First-principles data

TlSc4S3 (P63/mmc) was studied in Ziman's formula (on r2SCAN's electron-phonon coupling, with PBEsol's spin-orbit correction), where its rise of the phonon-limited resistivity with temperature at 300 K equals 0.370 % per K.